| compound | symmetry | theory | result |
|---|---|---|---|
| Nb5Au4Si4 | No. 87 | r2SCAN | principal EFG component Vzz at the Si site 0.82 ×10²¹ V/m² |
| Cu9V4O18Cl2 | No. 2 | r2SCAN+U | principal EFG component Vzz at the Cl site 4.11 ×10²¹ V/m²; asymmetry parameter of the electric field gradient at Cl 0.96; magnitude of the Cl quadrupole coupling constant 8.12 MHz; highest nuclear quadrupole resonance frequency of chlorine 4.64 MHz |
| ScZn2In | No. 38 | r2SCAN | principal EFG component Vzz at the In site 8.64 ×10²¹ V/m²; asymmetry parameter of the electric field gradient at In 0.65; magnitude of the In quadrupole coupling constant 161 MHz; highest nuclear quadrupole resonance frequency of indium 25.9 MHz |
| orthorhombic MnFeP | No. 62 | r2SCAN | principal EFG component Vzz at the Mn site -2.06 ×10²¹ V/m²; asymmetry parameter of the electric field gradient at Mn 0.37; magnitude of the Mn quadrupole coupling constant 16.5 MHz; highest nuclear quadrupole resonance frequency of manganese 4.81 MHz; principal EFG component Vzz at the Fe site 1.48 ×10²¹ V/m²; asymmetry parameter of the electric field gradient at Fe 0.49 |
| HfTiAu4 | P4/mmm | r2SCAN | principal EFG component Vzz at the Hf site -4.50 ×10²¹ V/m²; asymmetry parameter of the electric field gradient at Hf 0.00; magnitude of the Hf quadrupole coupling constant 367 MHz; highest nuclear quadrupole resonance frequency of hafnium 78.6 MHz; principal EFG component Vzz at the Ti site 1.17 ×10²¹ V/m²; asymmetry parameter of the electric field gradient at Ti 0.00 |
| DyCuPb | No. 194 | r2SCAN | principal EFG component Vzz at the Cu site 3.03 ×10²¹ V/m²; asymmetry parameter of the electric field gradient at Cu 0.00; magnitude of the Cu quadrupole coupling constant 16.1 MHz; highest nuclear quadrupole resonance frequency of copper 8.06 MHz; principal EFG component Vzz at the Pb site 6.71 ×10²¹ V/m²; asymmetry parameter of the electric field gradient at Pb 0.00 |
| MnZrF6·5H2O | C2 | r2SCAN+U+rVV10 | principal EFG component Vzz at the Mn site 1.55 ×10²¹ V/m²; asymmetry parameter of the electric field gradient at Mn 0.61; magnitude of the Mn quadrupole coupling constant 12.4 MHz; highest nuclear quadrupole resonance frequency of manganese 3.49 MHz |
| Ba6Ag5Bi | No. 71 | r2SCAN | principal EFG component Vzz at the Bi site -3.44 ×10²¹ V/m²; asymmetry parameter of the electric field gradient at Bi 0.76; magnitude of the Bi quadrupole coupling constant 35.1 MHz; highest nuclear quadrupole resonance frequency of bismuth 5.57 MHz |
| (NH4)2NbCl6 | No. 225 | r2SCAN+rVV10 | principal EFG component Vzz at the N site -0.06 ×10²¹ V/m²; asymmetry parameter of the electric field gradient at N 0.00; magnitude of the N quadrupole coupling constant 0.030 MHz; highest nuclear quadrupole resonance frequency of nitrogen 0.022 MHz; principal EFG component Vzz at the H site 3.10 ×10²¹ V/m²; asymmetry parameter of the electric field gradient at H 0.00 |
| Zr2RhGe2 | No. 12 | r2SCAN | principal EFG component Vzz at the Rh site 4.64 ×10²¹ V/m²; asymmetry parameter of the electric field gradient at Rh 0.30 |
| Mg3IrAg2In3 | No. 189 | r2SCAN | principal EFG component Vzz at the Mg site 1.35 ×10²¹ V/m²; asymmetry parameter of the electric field gradient at Mg 0.62; magnitude of the Mg quadrupole coupling constant 6.48 MHz; highest nuclear quadrupole resonance frequency of magnesium 1.83 MHz; asymmetry parameter of the electric field gradient at Ag 0.00 |
| La2Pt4InSn | No. 164 | r2SCAN | principal EFG component Vzz at the La site -7.39 ×10²¹ V/m²; asymmetry parameter of the electric field gradient at La 0.00; magnitude of the La quadrupole coupling constant 36.8 MHz; highest nuclear quadrupole resonance frequency of lanthanum 7.89 MHz; principal EFG component Vzz at the In site 16.3 ×10²¹ V/m²; asymmetry parameter of the electric field gradient at In 0.00 |
| CrMn2Ru5 | No. 8 | r2SCAN | principal EFG component Vzz at the Cr site 0.62 ×10²¹ V/m²; asymmetry parameter of the electric field gradient at Cr 0.57; magnitude of the Cr quadrupole coupling constant 2.24 MHz; highest nuclear quadrupole resonance frequency of chromium 1.18 MHz |
| Sc2FeCo2 | No. 71 | r2SCAN | principal EFG component Vzz at the Sc site -2.61 ×10²¹ V/m²; asymmetry parameter of the electric field gradient at Sc 0.42; magnitude of the Sc quadrupole coupling constant 13.9 MHz; highest nuclear quadrupole resonance frequency of scandium 2.92 MHz; principal EFG component Vzz at the Fe site 6.90 ×10²¹ V/m²; asymmetry parameter of the electric field gradient at Fe 0.56 |
| La2ScPt3Al4 | No. 115 | r2SCAN | principal EFG component Vzz at the La site 10.6 ×10²¹ V/m²; asymmetry parameter of the electric field gradient at La 0.76; magnitude of the La quadrupole coupling constant 52.8 MHz; highest nuclear quadrupole resonance frequency of lanthanum 10.6 MHz; principal EFG component Vzz at the Sc site 0.54 ×10²¹ V/m²; asymmetry parameter of the electric field gradient at Sc 0.00 |
| AgZn2InS4 | No. 121 | r2SCAN | principal EFG component Vzz at the Ag site -1.23 ×10²¹ V/m²; asymmetry parameter of the electric field gradient at Ag 0.00; principal EFG component Vzz at the Zn site 1.49 ×10²¹ V/m²; asymmetry parameter of the electric field gradient at Zn 0.00; magnitude of the Zn quadrupole coupling constant 4.39 MHz; highest nuclear quadrupole resonance frequency of zinc 1.32 MHz |